HfGe(010) surface (No. 63) was studied in the study of adsorption in HSE06+D4 (starting from r²SCAN's structures), where its adsorption energy of H by HSE06+D4 equals 0.26 eV, its adsorption energy of N by HSE06+D4 equals -0.20 eV and its adsorption energy of H less that of N by HSE06+D4 equals 0.46 eV.